First-principles data

Within GGA-PBEsol, KCs<sub>2</sub>OI (P4/mmm) is found to have a wavenumber of the lowest-lying optical phonon at the Brillouin zone centre (negative if imaginary) of 13.94 cm⁻¹.

Within HSE, A15 V3Au (Pm-3n) is found to have a wavenumber of the lowest-lying optical phonon at the Brillouin zone centre (negative if imaginary) of 106.4 cm⁻¹.

Within PET-OMat-S (machine-learned potential), InSbSe2 (R-3m) is found to have a wavenumber of the lowest-lying optical phonon at the Brillouin zone centre (negative if imaginary) of 37.75 cm⁻¹.

RuTaLiSi (F-43m) was studied in PET-OMat-S (machine-learned potential), where its wavenumber of the lowest-lying optical phonon at the Brillouin zone centre (negative if imaginary) equals 213.4 cm⁻¹.

Within GGA-PBEsol, AlNaSi (P6<sub>3</sub>/mmc) is found to have a wavenumber of the lowest-lying optical phonon at the Brillouin zone centre (negative if imaginary) of 77.62 cm⁻¹, a κ<sub>l</sub>,avg (300 K) of 3.602 W/(m·K), a lattice thermal conductivity κ<sub>⊥</sub> (normal to c) at 300 K of 4.756 W/(m·K) and a κ<sub>l</sub>,avg (300 K, no isotope scattering) of 3.623 W/(m·K).

Within rVV10, AtBr3 (Cmc21) (on the lattice of AtCl3) is found to have a wavenumber of the lowest-lying optical phonon at the Brillouin zone centre (negative if imaginary) of 21.81 cm⁻¹.

Within MACE-MPA-0 (machine-learned potential), Al<sub>3</sub>Ga<sub>2</sub>PSb<sub>4</sub> (R3m) (strained +1.5% in shear between [0001] and [11-20]) is found to have a wavenumber of the lowest-lying optical phonon at the Brillouin zone centre (negative if imaginary) of 35.07 cm⁻¹.

NaK<sub>2</sub>OBr (P4/mmm) was studied in GAM, where its wavenumber of the lowest-lying optical phonon at the Brillouin zone centre (negative if imaginary) equals -63.94 cm⁻¹.

Hg<sub>2</sub>CdMgSe<sub>4</sub> (I-42m) (+1.6% [100] uniaxial strain, lateral dimensions fixed) was studied in PBE0, where its wavenumber of the lowest-lying optical phonon at the Brillouin zone centre (negative if imaginary) equals 26.69 cm⁻¹.

Within GGA-PBEsol, TaPt8 (I4/mmm) (-0.8% uniaxial strain along [100]) is found to have a wavenumber of the lowest-lying optical phonon at the Brillouin zone centre (negative if imaginary) of 94.69 cm⁻¹.

CoNiO<sub>2</sub> (R-3m) (biaxial ε<sub>∥</sub> = +3.6%, (0001) plane) was studied in MACE-MPA-0 (machine-learned potential), where its wavenumber of the lowest-lying optical phonon at the Brillouin zone centre (negative if imaginary) equals 129.3 cm⁻¹.

Be<sub>3</sub>Cd<sub>2</sub>S<sub>3</sub>Se<sub>2</sub> (Imm2) was studied in GGA-PBEsol, where its wavenumber of the lowest-lying optical phonon at the Brillouin zone centre (negative if imaginary) equals 43.12 cm⁻¹.

half-Heusler MgPtSb (F-43m) (+0.5% biaxial strain in the (110) plane) was studied in PET-OMat-S (machine-learned potential), where its wavenumber of the lowest-lying optical phonon at the Brillouin zone centre (negative if imaginary) equals 119.0 cm⁻¹.

Within r²SCAN, CdPb<sub>3</sub>Se<sub>2</sub>Te<sub>2</sub> (R3m) is found to have a wavenumber of the lowest-lying optical phonon at the Brillouin zone centre (negative if imaginary) of 32.96 cm⁻¹.

AlGa<sub>2</sub>In<sub>2</sub>N<sub>5</sub> (Imm2) was studied in PET-OMAD-S+D3(BJ) (machine-learned potential), where its wavenumber of the lowest-lying optical phonon at the Brillouin zone centre (negative if imaginary) equals 88.05 cm⁻¹, its κ<sub>l</sub>,avg (300 K) equals 43.22 W/(m·K) and its κ<sub>l</sub>,avg (300 K, no isotope scattering) equals 44.36 W/(m·K).

RhAsSe (P2<sub>1</sub>3) was studied in GGA-PBEsol, where its wavenumber of the lowest-lying optical phonon at the Brillouin zone centre (negative if imaginary) equals 123.0 cm⁻¹, its mean electronic dielectric constant ε<sub>∞</sub> equals 21.12, its directionally averaged long-wavelength refractive index equals 4.596 and its refractive index difference n<sub>e</sub> − n<sub>o</sub> equals 0.000.

Ta8Ru3Mg (P4/mmm) was studied in GGA-PBEsol, where its wavenumber of the lowest-lying optical phonon at the Brillouin zone centre (negative if imaginary) equals 44.52 cm⁻¹.

Within r²SCAN, KCaI2Br (P1) (+3% biaxial strain in the (001) plane) is found to have a wavenumber of the lowest-lying optical phonon at the Brillouin zone centre (negative if imaginary) of 33.48 cm⁻¹, a mean electronic dielectric constant ε<sub>∞</sub> of 2.856 and a directionally averaged long-wavelength refractive index of 1.690.

Within r²SCAN, ThO<sub>2</sub> (Fm-3m) (uniaxial [111] strain of -1.5%) is found to have a wavenumber of the lowest-lying optical phonon at the Brillouin zone centre (negative if imaginary) of 271.9 cm⁻¹, a κ<sub>l</sub>,avg (300 K) of 16.31 W/(m·K), a lattice thermal conductivity κ<sub>⊥</sub> (normal to c) at 300 K of 15.90 W/(m·K), a c-axis phonon thermal conductivity κ<sub>ph</sub> at T = 300 K of 17.13 W/(m·K) and a κ<sub>l</sub>,avg (300 K, no isotope scattering) of 16.33 W/(m·K). Experiment gives unstrained ThO2 (Fm-3m) a thermal conductivity of 10.1 W/(m K) (293 K) and a thermal conductivity of 13 W/(m K) (300 K, sample density 9.1 g/cm3). Experiment gives unstrained ThO2 (cubic, Fm-3m) a thermal conductivity of 10 W/(m K) (ceramic, 293 K).

HgZnS<sub>2</sub> (P3m1) (in the ZnHgSe<sub>2</sub> lattice) was studied in r²SCAN, where its wavenumber of the lowest-lying optical phonon at the Brillouin zone centre (negative if imaginary) equals 26.08 cm⁻¹.

CaIn2SiGe (C2/m) was studied in PET-MAD-S 1.6 (machine-learned potential), where its wavenumber of the lowest-lying optical phonon at the Brillouin zone centre (negative if imaginary) equals 50.68 cm⁻¹.

Within r²SCAN, MgIn2SiO6 (R3) is found to have a wavenumber of the lowest-lying optical phonon at the Brillouin zone centre (negative if imaginary) of 147.4 cm⁻¹, a mean electronic dielectric constant ε<sub>∞</sub> of 3.821, a directionally averaged long-wavelength refractive index of 1.955 and a refractive index difference n<sub>e</sub> − n<sub>o</sub> of -0.062.

Within GGA-PBEsol, Cu2CdGeS2Se2 (Fmm2) (-2.4% biaxial strain in the (001) plane) is found to have a wavenumber of the lowest-lying optical phonon at the Brillouin zone centre (negative if imaginary) of 48.64 cm⁻¹.

SnAg<sub>4</sub>Sb (P4/mmm) ((110) biaxial strain, ε<sub>∥</sub> = +1.5%, ε<sub>⊥</sub> = 0) was studied in GGA-PBEsol, where its wavenumber of the lowest-lying optical phonon at the Brillouin zone centre (negative if imaginary) equals 41.25 cm⁻¹.

HgP<sub>2</sub> (Pna2<sub>1</sub>) was studied in PET-OMat-S (machine-learned potential), where its wavenumber of the lowest-lying optical phonon at the Brillouin zone centre (negative if imaginary) equals 35.54 cm⁻¹.

Zn<sub>2</sub>Mg<sub>2</sub>S<sub>3</sub>Te (P3m1) (under 4 GPa) was studied in r²SCAN, where its wavenumber of the lowest-lying optical phonon at the Brillouin zone centre (negative if imaginary) equals 33.63 cm⁻¹.

Within GGA-PBEsol, GaCdSbSe (R3m) is found to have a wavenumber of the lowest-lying optical phonon at the Brillouin zone centre (negative if imaginary) of 37.96 cm⁻¹.

Within r²SCAN, GaN (P4<sub>2</sub>/mnm) is found to have a wavenumber of the lowest-lying optical phonon at the Brillouin zone centre (negative if imaginary) of 81.42 cm⁻¹, a κ<sub>l</sub>,avg (300 K) of 148.3 W/(m·K), a lattice thermal conductivity κ<sub>⊥</sub> (normal to c) at 300 K of 133.6 W/(m·K), a c-axis phonon thermal conductivity κ<sub>ph</sub> at T = 300 K of 177.6 W/(m·K) and a κ<sub>l</sub>,avg (300 K, no isotope scattering) of 159.9 W/(m·K). When GaN (P63mc) is measured, the thermal conductivity is 2 W/(cm K) (single crystal, 1e+18 carriers per cm³, in the basal plane, 298 K, n-type, laser flash) and the thermal conductivity is 2 W/(cm K) (single crystal, 1e+18 carriers per cm³, along c, 298 K, n-type, laser flash). When GaN (wurtzite, P63mc) is measured, the thermal conductivity is 2 W/(cm K).

SnCuZr (P6<sub>3</sub>mc) (biaxial ε<sub>∥</sub> = +1%, (0001) plane) was studied in r²SCAN, where its wavenumber of the lowest-lying optical phonon at the Brillouin zone centre (negative if imaginary) equals 93.52 cm⁻¹.

Ag<sub>3</sub>ScCa<sub>2</sub> (P4/mmm) was studied in HSE, where its wavenumber of the lowest-lying optical phonon at the Brillouin zone centre (negative if imaginary) equals 55.76 cm⁻¹.

Within PET-MAD-S 1.6 (machine-learned potential), In2Al3PAs4 (I-4m2) is found to have a wavenumber of the lowest-lying optical phonon at the Brillouin zone centre (negative if imaginary) of 50.14 cm⁻¹.

Within HSE, Pd<sub>2</sub>NiTi (P4/mmm) (under 6 GPa) is found to have a wavenumber of the lowest-lying optical phonon at the Brillouin zone centre (negative if imaginary) of 139.2 cm⁻¹.